Calculated properties

ZrGe2O6 [C2/c], (110) face, top layer O, then O and Zr | r²SCAN | surface energy 0.89 J/m2
Ti(SO4)2 [R3] | HSE06 | computed least direct gap 3.99 eV | computed band gap with spin-orbit coupling 3.96 eV
TaIrSi [F-43m] | PET-OMat-S (machine-learned potential) | lowest optical phonon at the zone centre (negative if imaginary) 193.6 cm⁻¹
Sc4RhIr [C2/c] | r²SCAN | mean Bader charge (Sc) 1.39 e | mean Bader charge (Rh) -2.27 e | mean Bader charge (Ir) -3.27 e